First-principles data

Within SevenNet-l3i5 (machine-learned potential), Ga2CaS2Se2 [Cccm] is found to have a volume of the unit cell of 683.8 Å³ and a number of formula units Z of 4.
Within SevenNet-0 (machine-learned potential), MgHfO3 [R3c] is found to have a unit-cell volume (hexagonal axes) of 349.3 Å³ and a number of atoms in the cell of 30.
Co2Rh4Be2Al3 [I4/mmm] was studied in r2SCAN meta-GGA, where its unit cell volume (22 atoms) equals 261.6 Å³ and its volume per atom equals 11.89 Å³.
Within Stillinger-Weber (force field), Zn4SSe2Te [Amm2] is found to have a unit cell volume of 377.5 Å³ and a number of formula units Z of 2.
ZnBeI3Br [P1] was studied in HSE06+D3(BJ), where its conventional cell volume equals 196.5 Å³ and its number of atoms in the cell equals 6.
Within PET-MAD-S 1.6 (machine-learned potential), CdPd2Pt [P4/mmm] is found to have a unit cell volume of 63.54 Å³ and a number of atoms in the cell of 4.
Within rev-vdW-DF2, AgSbO2 [Pma2] is found to have a unit cell volume of 125.9 Å³ and a number of atoms in the cell of 8.
Within vdW-DF-cx, As3Se2S [P-3m1] is found to have a unit cell volume (Z = 2) of 259.0 Å³.
Pb2TeO5 [C2/m] was studied in GGA-PBE, where its unit cell volume equals 603.5 Å³ and its number of atoms in the cell equals 32.
CsKCa2Sb2 [P4mm] was studied in r2SCAN meta-GGA, where its unit-cell volume equals 250.8 Å³ and its number of formula units Z equals 1.
InLuB2O6 [R-3] was studied in PET-OMAD-S (machine-learned potential), where its cell volume V (hexagonal axes) equals 330.8 Å³, its number of formula units Z equals 3 and its volume per atom equals 11.03 Å³.
Mg3Te2Cl2 [I213] was studied in mBEEF, where its unit cell volume (Z = 4) equals 709.8 Å³.
Within PET-OMat-S (machine-learned potential), ordered GaAs0.25Sb0.75 [Pmm2] is found to have a cell volume of 227.0 Å³, a number of atoms in the cell of 8 and a volume per atom of 28.37 Å³.
Within r2SCAN meta-GGA, Zr7C2 [P63/mmc] is found to have a volume of the conventional unit cell (18 atoms) of 349.9 Å³.
Within GGA-PBEsol, NaP (sodium monophosphide) [P4/mmm] is found to have a unit cell volume of 34.20 Å³ and a number of formula units Z of 1.
In2BAs3O12 [P63/m] was studied in r2SCANh, where its volume of the unit cell equals 491.0 Å³ and its number of formula units Z equals 2.